DFT results

Al₅C₃N (space group P6₃/mmc), neutral vacancy on the C sublattice, Wyckoff 2a, (x, y, z) = (0, 0, 0), C-rich chemical potentials by r2SCAN meta-GGA → change in net magnetic moment 0.0 Bohr magnetons
Hg₂MgSe₂S (space group Cmc2₁), neutral vacancy on the Hg sublattice, mercury chemical potential at its upper limit by r2SCAN+rVV10 → change in net magnetic moment 0.0 Bohr magnetons
BiTeO₄ (space group C2), neutral vacancy on the Te sublattice, Wyckoff 4c, x = 0.23, y = 0.63, z = 0.64, tellurium-rich by r2SCAN meta-GGA → change in net magnetic moment 0.0 Bohr magnetons
FeB₄O₇ (space group P2₁/m), neutral vacancy on the O sublattice, Wyckoff position 4f at (0.19, 0.52, 0.45), in the O-rich limit by r2SCAN+U → change in net magnetic moment 0.0 Bohr magnetons
orthorhombic FeYO₃ (space group Pnma), neutral vacancy on the O sublattice, 8d (0.2, 0.56, 0.69), O-rich chemical potentials by r2SCAN+U → change in net magnetic moment 0.0 Bohr magnetons
wolframite-type MoMnO₄, neutral vacancy on the Mn sublattice, manganese chemical potential at its upper limit by r2SCAN+U → change in net magnetic moment 7 Bohr magnetons
CoCs₃Br₅ (space group I4/mcm), neutral vacancy on the Br sublattice, Wyck. 16l, x/a = 0.15, y/b = 0.65, z/c = 0.34, Br-rich chemical potential limit by r2SCAN+U+rVV10 → change in net magnetic moment -1 Bohr magnetons
Co5GaAl2B2 (space group P4/mbm), neutral Al vacancy, Al-rich by r2SCAN meta-GGA (remark: ends as Ga on Al's site beside a vacancy of Ga) → change in net magnetic moment 0.0 Bohr magnetons
BaMn2O(PO4)2 (space group C2), neutral Mn vacancy, Mn-rich by r2SCAN+U → change in net magnetic moment -5 Bohr magnetons